crystal	symmetry	functional	result
Al4Ga4Y3	Immm	r2SCAN	principal EFG component V_zz at the Al site -0.98 ×10²¹ V/m²; electric field gradient asymmetry η at the aluminum nucleus 0.28; absolute value of the nuclear quadrupole coupling constant of aluminum 3.47 MHz; highest nuclear quadrupole resonance frequency of aluminum 1.02 MHz
AgRhSc2	Fm-3m	r2SCAN	plasma energy 5.39 eV; rms electron group velocity at E_F 5.64 ×10⁵ m/s; bulk resistivity × electron mean free path 9.79 ×10⁻¹⁶ Ω m²